Pb2HgSeTe2 (I4/mmm) by optB88-vdW+U → DOS within ~0.2 eV of EF 0.219 states/eV per atom
Pd3Ni2AgIn2 (R3m) by optPBE-vdW → DOS within ~0.2 eV of EF 0.568 states/eV per atom
AgSc4Zr (P4/mmm), cell parameters taken from MgSc4Zr by TPSS → DOS within ~0.2 eV of EF 1.579 states/eV per atom
FeIr6Cu (P4/mmm) by SOGGA → DOS within ~0.2 eV of EF 1.389 states/eV per atom, spin polarisation of the electronic states near the Fermi level 18.97 %, maximum site-projected spin moment 1.800 Bohr magnetons
TiIrCoAl (F-43m) by optPBE-vdW → DOS within ~0.2 eV of EF 0.362 states/eV per atom, avg. Fermi velocity vF 3.473 10⁵ m/s, spin polarisation of the electronic states near the Fermi level 87.34 %, arithmetic mean of the Voigt and Reuss shear moduli 88.06 GPa, Hill-averaged Young's modulus 230.0 GPa, elastic stiffness coefficient c11 275.9 GPa
Nb2VAlN2 (Imm2) by r2SCAN+SOC (remark: doubtful: the average over energy may be far from the value at the Fermi level itself, and can even change the other way) → DOS within ~0.2 eV of EF 0.576 states/eV per atom
TiRu2 (P-6m2), cell parameters taken from MoRu2 by LDA → DOS within ~0.2 eV of EF 1.101 states/eV per atom
NiS2 (nickel disulphide) (P63mc), -1.2% strain applied along the [11-20] axis by r2SCAN+D3(BJ) → DOS within ~0.2 eV of EF 0.300 states/eV per atom, strain energy per atom 1.194 meV/atom, σ_uniaxial (tensile > 0) -1.990 GPa
Fe5Co4Pt (P4/mmm) by LDA → DOS within ~0.2 eV of EF 0.839 states/eV per atom, spin polarisation of the electronic states near the Fermi level -59.18 %, maximum site-projected spin moment 2.800 Bohr magnetons
Y2Sc4Sn3O2 (I4/mmm), (101) surface, 4.3 Å film by r2SCAN → DOS within ~0.2 eV of EF 0.931 states/eV per atom
MgCe (Pm-3m) by r2SCAN → DOS within ~0.2 eV of EF 3.327 states/eV per atom, avg. Fermi velocity vF 0.960 10⁵ m/s
TaAu2Cu (P4/mmm) by HSE06 → DOS within ~0.2 eV of EF 0.414 states/eV per atom, avg. Fermi velocity vF 7.806 10⁵ m/s